Simulation summary

[r2SCAN] zirconium cobalt germanide (ZrCoGe) (P4/nmm, #129): elastic stiffness C11 = 204 GPa, elastic stiffness C12 = 49.0 GPa, elastic stiffness C13 = 117 GPa, elastic stiffness C33 = 241 GPa, elastic stiffness C44 = 68.5 GPa, elastic stiffness C66 = 112 GPa
[r²SCAN+SOC] bismuth magnesium telluride (Bi₂MgTe₄) (R3̄m, #166), electron carriers (remark: The undoped crystal's own electrons and holes change the coefficient by 10 μV/K or more up to 10¹⁹ per cm³ at 600 K and up to 10¹⁹ at 900 K, and the second set's often at heavier doping and lower temperature too. Those values hang on the gap, and on giving electrons and holes the same relaxation time. r2SCAN usually makes a gap too narrow. HSE06 gives these bands a gap of 0.32 eV): Seebeck coefficient (1e+18 cm⁻³ doping, 600 K) = -150 μV/K, Seebeck coefficient (1e+19 cm⁻³ doping, 600 K) = -231 μV/K, Seebeck coefficient (1e+20 cm⁻³ doping, 600 K) = -112 μV/K
[r²SCAN+rVV10 with HSE06 band edges] Fm-3m SrF2(110) on R-3m LiRhO2(10-14): valence-band offset (film minus the substrate) = -4.37 eV, conduction-band offset (film minus the substrate) = 1.32 eV
[r2SCAN] platinum tin antimonide (Pt₇SnSb₂) (I4/mmm, #139): ε1 at 633 nm = -6.3, imaginary permittivity ε″ at 633 nm = 21
[r2SCAN] indium gallium nitride (In₃Ga₂N₅) (I4̄m2, #119): wavenumber of the lowest-lying optical phonon at the Brillouin zone centre (negative if imaginary) = 84.71 cm-1, average lattice thermal conductivity at room temperature = 67.76 W m-1 K-1, phonon thermal conductivity κph in the plane normal to c at room temperature = 79.45 W m-1 K-1, Tr(κL)/3 at room temperature with zero isotopic mass variance = 70.89 W m-1 K-1
[r2SCAN] barium indium germanide (Ba₅In₂Ge) (I4/mcm, #140): mean Bader atomic volume of barium = 36.6 Å³, mean Bader atomic volume of indium = 48.6 Å³, mean Bader atomic volume of germanium = 59.6 Å³
[r²SCAN+rVV10] gold gallium selenide (AuGaSe₂) (C2, #5): VBM-referenced center of mass of the occupied Se 4p partial DOS = -3.07 eV
[r²SCAN with HSE06 band edges] CaB2C2 (I4/mcm), La on Ca's site, in the growth that favours it most: ΔEf(q = +1) with the Fermi energy at the VBM = -0.83 eV, ΔEf(q = 0) with the Fermi energy at the VBM = 0.14 eV
[r²SCAN+rVV10] F-43m GaSb(110) on R-3m BaTiF6(01-12): work of separation (WoS) = 0.181 J/m², minimum interfacial distance = 2.04 Å, interfacial dipole energy = 0.397 eV
[HSE06+SOC] gallium aluminum telluride (GaAl₂Te₃) (C2/m, #12), hole carriers: Seebeck coefficient (1e+18 cm⁻³ doping, 600 K) = 588 μV/K, Seebeck coefficient (1e+19 cm⁻³ doping, 600 K) = 390 μV/K, Seebeck coefficient (1e+20 cm⁻³ doping, 600 K) = 199 μV/K, Seebeck coefficient (1e+21 cm⁻³ doping, 600 K) = 58 μV/K
[r2SCAN] Sr₂CmRuO₆ (P2₁/c, #14): number of electrons in occupied 2p states per O atom = 5.0, VBM-referenced center of mass of the occupied O 2p partial DOS = -3.02 eV
[r2SCAN] europium rhodium phosphide (EuRh₂P₂) (I4/mmm, #139), 151Eu Mössbauer spectrum: δIS (Eu, rel. to EuF₃) = -7.2 mm/s, e²qQ for Eu = -4.39 mm/s, electric field gradient Vzz at Eu = -3.49 ×10²¹ V/m², ηQ(Eu) = 0.00
[r²SCAN+rVV10] Ba6As2PTe (P21/c): electric field gradient Vzz at Te = 7.61 ×10²¹ V/m², ηQ(Te) = 0.78
[r²SCAN+rVV10 with HSE06 band edges] cubic GaAs(110)/tetragonal AgIn₅Se₈(001) heterostructure: valence-band offset (film minus the substrate) = 0.30 eV, conduction-band offset (film minus the substrate) = 0.42 eV
[r2SCAN] calcium magnesium sulfide (CaMg₂S₃) (P3̄m1, #164): electron effective mass in the ab plane = 0.49 m_e, effective electron mass in the c direction = 0.58 m_e
[r²SCAN and HSE06] PuO2 (Fm-3m): frequency of the strongest IR mode = 312 cm-1, integrated molar absorption coefficient of the strongest IR band = 2865 km/mol, total integrated IR intensity = 2865 km/mol, highest infrared-active longitudinal optical mode frequency = 570 cm-1 [lab value: zone-centre LO phonon 578 cm⁻¹ (1LO Raman band, Raman spectroscopy)]